DFT results

formula; method; TASK-calculated energy separation between the lowest direct gap and the fundamental gap [eV]
2H-SiC; TASK; 2.03